When Na10O3Br4 in I4/mmm, No. 139 is calculated with r2SCAN, the r2SCAN gap without the coupling is 2.62 eV.
When Li6RuH8 in Fm-3m is calculated with r2SCAN, the r2SCAN gap without the coupling is 1.61 eV.
When RbGe2Br5 in Cmcm, No. 63 is calculated with r2SCAN, the r2SCAN gap without the coupling is 1.75 eV.
We ran r2SCAN on tin diselenide in Fd-3m, No. 227 and found that its r2SCAN gap without the coupling is 0.57 eV. Experimentally, SnSe2 (P-3m1) has a band gap of 1.03 eV.
We ran r2SCAN on LiVF6 in C2/m, No. 12 and found that its r2SCAN gap without the coupling is 3.43 eV.
When Tl2Mg(SeO4)2·6H2O in P21/c is calculated with r2SCAN, the r2SCAN gap without the coupling is 4.58 eV.
When BaRhF5 in P212121, No. 19 is calculated with r2SCAN, the r2SCAN gap without the coupling is 2.20 eV.
When Ga4Sb3As in I-42m is calculated with r2SCAN, the r2SCAN gap without the coupling is 0.52 eV. In the lab, GaAs0.25Sb0.75 (alloy, F-43m) shows a band gap of 0.68 eV (polycrystal, 300 K, optical).
We ran r2SCAN on LiAsF6·H2O in Imma, No. 74 and found that its r2SCAN gap without the coupling is 5.68 eV.
We ran r2SCAN on Na3CeF7 in Cm and found that its r2SCAN gap without the coupling is 3.28 eV.
We ran r2SCAN on HfNiGe in F-43m, No. 216 and found that its r2SCAN gap without the coupling is 0.71 eV.
When CuGa2Se3I in Cm, No. 8 is calculated with r2SCAN, the r2SCAN gap without the coupling is 0.86 eV.
We ran r2SCAN on NaAgCl2 in R-3m, No. 166 and found that its r2SCAN gap without the coupling is 3.13 eV.
We ran r2SCAN on C12H11NO3 in P-1, No. 2 and found that its r2SCAN gap without the coupling is 3.36 eV.
We ran r2SCAN on Pb2ZrTiO6 in Cc and found that its r2SCAN gap without the coupling is 3.08 eV.
We ran r2SCAN on β-Zn2(SeO3)Cl2 and found that its r2SCAN gap without the coupling is 4.62 eV.
We ran r2SCAN on Sr4SeS3 in P4/mmm and found that its r2SCAN gap without the coupling is 2.77 eV.
We ran r2SCAN on Rb2AgSbS4 in P21/c, No. 14 and found that its r2SCAN gap without the coupling is 1.88 eV.
We ran r2SCAN on C12H14CoLiN10O2 in C2/c, No. 15 and found that its r2SCAN gap without the coupling is 4.71 eV.
We ran r2SCAN on CaAc2ZrO6 in P21/c, No. 14 and found that its r2SCAN gap without the coupling is 4.98 eV.
When H2SeO3 in P212121, No. 19 is calculated with r2SCAN, the r2SCAN gap without the coupling is 4.94 eV.
We ran r2SCAN on BaSr2CaS4 in P2/m, No. 10 and found that its r2SCAN gap without the coupling is 2.70 eV.
We ran r2SCAN on C10H12CdO8 in C2/c, No. 15 and found that its r2SCAN gap without the coupling is 3.69 eV.
When C10H14B2CdCl4N2O4 in P-1, No. 2 is calculated with r2SCAN, the r2SCAN gap without the coupling is 3.17 eV.
We ran r2SCAN on BaSb2Se4 in P21/c, No. 14 and found that its r2SCAN gap without the coupling is 1.32 eV.
We ran r2SCAN on K2Be3Se4 in P2/c, No. 13 and found that its r2SCAN gap without the coupling is 3.58 eV.
When C4H8AgN3S in P21/m is calculated with r2SCAN, the r2SCAN gap without the coupling is 3.85 eV.
When CuAl5Se8 in F-43m, No. 216 is calculated with r2SCAN, the r2SCAN gap without the coupling is 1.13 eV.
We ran r2SCAN on RbH2SeI in Pmma, No. 51 and found that its r2SCAN gap without the coupling is 4.13 eV.
When ordered Ba0.75Ca0.25Te in Cmmm, No. 65 is calculated with r2SCAN, the r2SCAN gap without the coupling is 1.88 eV.
When CsLi2ScI6 in R-3, No. 148 is calculated with r2SCAN, the r2SCAN gap without the coupling is 2.69 eV.
We ran r2SCAN on RaThN2 in P63/mmc, No. 194 and found that its r2SCAN gap without the coupling is 0.71 eV.